r²SCAN predicts that LiMg3Ag in Cmcm has an average Bader charge of Li of 0.83 e, an average Bader charge of Mg of 0.92 e and an average Bader charge of Ag of -3.60 e.
r2SCAN+rVV10 predicts that Mg3NiSbTe2 in R3m has a rigidity modulus of 32 GPa and a Young's modulus E of 81 GPa.
r²SCAN predicts that Ba2Pd6InBi in C2/m has an unscreened Drude plasma frequency ħω_p of 2.59 eV, a lowest principal unscreened plasma frequency of 1.96 eV, a lowest plasmon energy of 21.09 eV, a total solar absorptance of an opaque surface of 47 %, a luminous transmittance T_lum for a 10 nm thin film of 25 % and a bandwidth of hyperbolic dispersion of 0.00 eV.
r²SCAN gives ordered Cd0.5Zn0.5Te in P-4m2 a hole Fröhlich coupling constant of 0.55 and a Fröhlich coupling constant α_e of 0.28.
r2SCAN+rVV10 predicts that Na3Ce2ThSe6 in C2/m has a nearest-neighbour Th–Se distance of 2.93 Å, a nearest-neighbour Ce–Se distance of 3.00 Å and a nearest-neighbour Na–Se distance of 3.00 Å.
HSE06 predicts that a (100) slab of AgInBi in Immm (thickness t = 6.2 Å) has a work function Φ of 3.76 eV.
HSE06 gives SrCaNCl in R3m a calculated direct gap E_g,dir of 3.234 eV.
r2SCAN+rVV10 predicts that NpHIBr in R3m has a centre of gravity of the occupied I 5p states with respect to the top of the valence band of -2.60 eV, a Br 4p PDOS per atom integrated over occupied states of 5.2 and a centre of gravity of the occupied Br 4p states with respect to the top of the valence band of -3.78 eV.